{"compound": "Y2Pt3CuGa4", "space_group": "P-4m2", "method": "DFT-r2SCAN", "electronic density of states N(EF) with SO coupling [per eV per atom]": 0.50}
{"compound": "PdZrF6", "space_group": "R-3", "system": "at a temperature of 300 K", "method": "DFT-r2SCAN", "median mean free path of heat carriers [nm]": 12, "median speed of heat-carrying phonons [km/s]": 2.4, "τ_median of heat-conducting phonons [ps]": 4.9}
{"compound": "Ca2MoO5", "space_group": "C2", "method": "DFT-r2SCAN", "conduction-band effective mass [m_e]": 9.80}
{"compound": "BaCuScTe2Se", "space_group": "Cmcm", "system": "Ba vacancy, under the most favorable growth conditions for the defect", "method": "r2SCAN+rVV10 with HSE06 band edges", "E_form (EF at midgap) [eV]": 0.47}
{"compound": "La3Pt4Al2", "space_group": "C2/m", "method": "DFT-r2SCAN", "λ_dip (reflectance) [nm]": 470, "reflectance at the local minimum of the reflection spectrum [%]": 41}
{"compound": "SrMn3Br8", "space_group": "R-3m", "method": "r2SCAN+U+rVV10", "electron mass m* in the basal (ab) plane [m_e]": 1.4}
{"compound": "MgNiAu2", "space_group": "P4/mmm", "method": "DFT-r2SCAN", "Ni 3d electron count per atom (filled states)": 9.0, "EF-referenced center of mass of the occupied Ni 3d partial DOS [eV]": -1.09, "Au 5d electron count per atom (filled states)": 9.8, "EF-referenced center of mass of the occupied Au 5d partial DOS [eV]": -5.03}
{"compound": "LaY3Ag4", "space_group": "P4/mmm", "method": "DFT-r2SCAN", "magnetization M [μB/atom]": 0.01}